Calculations on Pb3Be4S3Te4 [R3m] with PET-OMat-S (machine-learned potential) yield a volume of the unit cell (hexagonal axes, Z = 3) of 1119 Å³. With SCAN, we obtain for B2 RhAl [Pm-3m] a volume of the unit cell (2 atoms) of 25.92 Å³ and a volume per atom of 12.96 Å³. With r²SCAN, we obtain for simple cubic elemental bismuth a unit-cell volume (1 atom) of 34.49 Å³. With PET-OMAD-S (machine-learned potential), we obtain for Ru3WO8 [R-3] a unit cell volume (hexagonal axes, 36 atoms) of 344.7 Å³. With r²SCAN+U, we obtain for Mn5O8 [C2/m] a volume of the conventional unit cell (Z = 2) of 273.3 Å³ and a volume per atom of 10.51 Å³. Calculations on MgZnS2 [R3m] with PBEsol yield a conventional cell volume (hexagonal axes, 12 atoms) of 250.1 Å³. With r²SCAN, we obtain for La4PtIn12 [Im-3m] a unit cell volume of 882.6 Å³ and a number of formula units Z of 2. Calculations on Mg4Te3Se [P-4m2] with r²SCAN yield a volume of the unit cell (8 atoms) of 254.1 Å³. Calculations on Be2Pb3S3Se2 [R-3m] with HSE06 yield a conventional cell volume (hexagonal axes, 30 atoms) of 636.6 Å³ and a volume per atom of 21.22 Å³. Calculations on Al4Sb3As [P21] with r²SCAN+D4 yield a unit cell volume (16 atoms) of 402.6 Å³. With PBE, we obtain for HoAu3 [C2/m] a cell volume of 479.8 Å³ and a number of formula units Z of 6. Calculations on magnesium monoxide [R3m] with r²SCAN yield a conventional cell volume (hexagonal axes) of 212.4 Å³, a number of atoms in the cell of 18 and a volume per atom of 11.80 Å³. Calculations on Si3C [P63mc] with r²SCAN+rVV10 yield a volume of the unit cell (Z = 2) of 117.3 Å³. With HSE06, we obtain for dimagnesium silicate [P-3m1] a unit cell volume of 146.0 Å³, a number of atoms in the cell of 14 and a volume per atom of 10.43 Å³. With PET-OMAD-S (machine-learned potential), we obtain for NaLiAs2Se4 [Cm] a unit cell volume (16 atoms) of 358.5 Å³. Calculations on PtPd3Co4 [I4/mmm] with EAM (force field) yield a conventional cell volume (Z = 2) of 208.9 Å³. With HSE06+D3(BJ), we obtain for Mg2ScAs2 [P-3m1] a unit-cell volume (5 atoms) of 97.89 Å³. Calculations on iron(II) orthogermanate [Fd-3m] with HSE06 yield a volume of the conventional unit cell of 597.0 Å³ and a number of atoms in the cell of 56. With OFR2, we obtain for NiCu2Al3 [P4/mmm] a volume of the unit cell of 74.32 Å³ and a number of formula units Z of 1. With MACE-MPA-0+D3(BJ) (machine-learned potential), we obtain for AgNbO3 [Pm-3m] a volume of the unit cell of 64.43 Å³ and a number of formula units Z of 1. With SG4, we obtain for SrPtAl2Si [Fmm2] a volume of the unit cell (20 atoms) of 385.4 Å³ and a volume per atom of 19.27 Å³. With r²SCAN, we obtain for magnesium antimonate [P-31m] a cell volume of 105.0 Å³, a number of atoms in the cell of 9 and a volume per atom of 11.67 Å³. With r²SCAN, we obtain for AuAg2Bi4 [C2/m] a unit cell volume (14 atoms) of 371.2 Å³ and a volume per atom of 26.51 Å³. Calculations on Ga3P2Sb [P2/m] with PBEsol yield a cell volume (12 atoms) of 225.2 Å³. With LDA, we obtain for Ag2CdPbO4 [I-42m] a volume of the unit cell (Z = 2) of 260.5 Å³ and a volume per atom of 16.28 Å³. With r²SCAN+rVV10, we obtain for ZrOS [Pnma] a cell volume V of 201.1 Å³, a number of formula units Z of 4 and a volume per atom of 16.76 Å³. Calculations on Co2NiCu3 [P3m1] with PBEsol yield a volume of the conventional unit cell of 65.20 Å³ and a number of formula units Z of 1. With r²SCAN, we obtain for Ca3(BH4)3As [P-43m] a unit cell volume of 208.0 Å³ and a number of formula units Z of 1. With PBEsol, we obtain for Zr2Cu3In2 [R-3m] a volume of the unit cell (hexagonal axes) of 378.8 Å³ and a number of formula units Z of 3. Calculations on Ru7Ga3 [C2/m] with HSE06 yield a unit cell volume of 271.2 Å³ and a number of atoms in the cell of 20. With PET-MAD-S 1.6 (machine-learned potential), we obtain for In6Al2P6SbAs [Cm] a unit cell volume of 819.6 Å³ and a number of formula units Z of 2. With rigid-ion Morse (force field), we obtain for alpha-PbO2-type germanium(IV) oxide a unit cell volume of 112.2 Å³ and a number of atoms in the cell of 12.